Computed values

When Ca<sub>4</sub>Cu (C2/m) is calculated with DFT-r2SCAN, the unscreened Drude plasma energy is 3.15 eV, the lowest principal unscreened plasma frequency is 2.98 eV, the position of the lowest plasmon resonance is 8.90 eV, the quasi-static Q<sub>LSPR</sub> (−ε<sub>1</sub>/ε<sub>2</sub>) at 633 nm is 2.2, the solar absorptance at zero transmittance is 25 % and the daylight transmission at 10 nm thickness is 64 %.

When CaRhAuSi<sub>2</sub> (I-4m2) is calculated with DFT-r2SCAN, the unscreened Drude plasma energy is 4.77 eV, the lowest principal unscreened plasma frequency is 4.70 eV, the position of the lowest plasmon resonance is 16.38 eV, the quasi-static Q<sub>LSPR</sub> (−ε<sub>1</sub>/ε<sub>2</sub>) at 633 nm is 0.65, the solar absorptance at zero transmittance is 39 % and the daylight transmission at 10 nm thickness is 44 %.

When Ag<sub>2</sub>Au<sub>3</sub>In (Cmmm) is calculated with DFT-r2SCAN, the unscreened Drude plasma energy is 7.78 eV, the lowest principal unscreened plasma frequency is 7.62 eV, the quasi-static Q<sub>LSPR</sub> (−ε<sub>1</sub>/ε<sub>2</sub>) at 633 nm is 1.7, the solar absorptance at zero transmittance is 17 %, the daylight transmission at 10 nm thickness is 36 % and the hyperbolic spectral bandwidth Δ(ħω) is 0.00 eV.

We ran DFT-r2SCAN on BaCaPdSi3 (Fmmm, #69) and found that its unscreened Drude plasma energy is 3.05 eV, its lowest principal unscreened plasma frequency is 1.71 eV, its position of the lowest plasmon resonance is 12.26 eV, its solar absorptance at zero transmittance is 56 %, its daylight transmission at 10 nm thickness is 45 % and its hyperbolic spectral bandwidth Δ(ħω) is 0.00 eV.

When LaAu<sub>3</sub>Al<sub>3</sub> (Pmmn) is calculated with DFT-r2SCAN, the unscreened Drude plasma energy is 4.36 eV, the lowest principal unscreened plasma frequency is 3.61 eV, the position of the lowest plasmon resonance is 13.36 eV, the quasi-static Q<sub>LSPR</sub> (−ε<sub>1</sub>/ε<sub>2</sub>) at 633 nm is 0.20, the solar absorptance at zero transmittance is 38 % and the daylight transmission at 10 nm thickness is 29 %.

When Mg<sub>2</sub>Ga<sub>2</sub>Sn (P4/mbm) is calculated with DFT-r2SCAN, the unscreened Drude plasma energy is 8.03 eV, the lowest principal unscreened plasma frequency is 7.48 eV, the position of the lowest plasmon resonance is 13.24 eV, the quasi-static Q<sub>LSPR</sub> (−ε<sub>1</sub>/ε<sub>2</sub>) at 633 nm is 2.4, the solar absorptance at zero transmittance is 13 % and the daylight transmission at 10 nm thickness is 18 %.

We ran DFT-r2SCAN on Ca8AgSn2 (C2/m) and found that its unscreened Drude plasma energy is 2.28 eV, its lowest principal unscreened plasma frequency is 1.88 eV, its position of the lowest plasmon resonance is 10.69 eV, its quasi-static Q<sub>LSPR</sub> (−ε<sub>1</sub>/ε<sub>2</sub>) at 633 nm is 0.10, its solar absorptance at zero transmittance is 48 % and its daylight transmission at 10 nm thickness is 38 %.

When VNi<sub>2</sub>Ru (P4/mmm) is calculated with DFT-r2SCAN, the unscreened Drude plasma energy is 3.99 eV, the lowest principal unscreened plasma frequency is 3.40 eV, the position of the lowest plasmon resonance is 9.27 eV, the quasi-static Q<sub>LSPR</sub> (−ε<sub>1</sub>/ε<sub>2</sub>) at 633 nm is 0.17, the solar absorptance at zero transmittance is 31 % and the daylight transmission at 10 nm thickness is 9 %.